CaScMgPt₂ in I4̄m2 by DFT-r2SCAN => elastic constant (C11) 108 GPa, elastic constant (C12) 65.2 GPa, elastic constant (C13) 73.2 GPa, elastic constant (C33) 163 GPa, elastic constant (C44) 20.3 GPa, elastic constant (C66) 45.7 GPa
MgLaPtGe2 in I-4m2 by DFT-r2SCAN => volume 20.0 Å³/atom
Li₆NIBr₂ in C2/m by r2SCAN shifted to the HSE06 gap => onset of direct absorption at 1 per μm 3.69 eV, calculated onset above band gap 0.14 eV, onset of direct absorption at 10 per μm 4.33 eV, direct absorption at 589 nm 0.00 per μm, efficiency of an ideal solar cell 0.5 μm thick by direct absorption 0.6 %
ordered AuIn₀.₅Al₁.₅ in P4̄m2 by DFT-r2SCAN => reflectance (450 nm) 51 %, reflectance (550 nm) 28 %, reflectance (633 nm) 49 %, reflectance (650 nm) 56 %
Zr₆Rh₇Ga₁₆ in Fm3̄m by DFT-r2SCAN => reflectance (450 nm) 51 %, reflectance (550 nm) 54 %, reflectance (633 nm) 54 %, reflectance (650 nm) 54 %
CaPt₂Ga₅ in Immm by DFT-r2SCAN => field gradient Vzz (Ca) 3.73 ×10²¹ V/m², field gradient's asymmetry (Ca) 0.31, quadrupole coupling size (Ca) 3.68 MHz, highest NQR line (Ca) 0.782 MHz
LaNiGe in I4₁md, in the LaIrGe lattice by vdW-DF-cx => density of states within about 0.2 eV of the Fermi level 0.856 states/eV per atom
ordered Hf₀.₅Ti₀.₅S₃ in Pm, at a temperature of 300 K by r2SCAN+rVV10 => median free path (heat carriers) 52 nm, median speed (heat carriers) 2.6 km/s, median lifetime (heat carriers) 17 ps
GaAs (100) grown on ZnSe (100), lattice match 2 by r2SCAN+rVV10 (remark: this method missed its lab check) => conduction offset (film less substrate) -0.41 eV; vs measured: the interface of GaAs with ZnSe: conduction band offset 150 meV (ZnSe's edge is the higher, film, MBE ZnSe on n-type GaAs; varies with growth conditions, tunable pump photoreflectance)
Ti₄MoCo₅ in P4/mmm by DFT-PBEsol => volume 12.6 Å³/atom
LaHfCu in P4/nmm by DFT-r2SCAN => width of hyperbolic range 0.00 eV, mean interband ε2 from 800 to 2500 nm 37
AmTiO₃Cl in C2/m by r2SCAN shifted to the HSE06 gap => refractive index at 589 nm (at 37° from c) 2.07, refractive index at 589 nm (at 21° from a) 2.15, refractive index at 589 nm (along b) 2.20